crystal	case	theory	remark	result
In0.25Ga0.75N/GaN(0001) heterostructure with an interfacial N atom replaced by O	areal density 2.85 × 10¹⁴ cm⁻²	HSE06 hybrid DFT	-	ΔE_seg (GaN bulk → interface) -0.47 eV; ΔE_seg (In0.25Ga0.75N bulk → interface) 0.03 eV; impurity energy difference (In0.25Ga0.75N bulk minus GaN bulk) -0.50 eV
SiO2/Si(110):Ga_Si, interface site, graded model	areal density 0.8 × 10¹⁴ cm⁻²	r2SCAN meta-GGA	an idealized interface; this method failed its lab check	interface segregation energy E_seg with respect to bulk Si -0.12 eV
In substituting for Ge at the Al(001)/Ge(001) interface	areal density 1.55 × 10¹⁴ cm⁻²	r2SCAN meta-GGA	the reference site may not be converged; an idealized interface; this method failed its lab check	interface segregation energy E_seg with respect to bulk Ge -0.81 eV
La in place of Ti at the interface of C49-TiSi2(021) on Si(110)	1.19×10¹⁴ per cm²	r2SCAN meta-GGA	the contact is strongly strained; an idealized interface; this method failed its lab check	interface segregation energy relative to bulk C49-TiSi2 -3.31 eV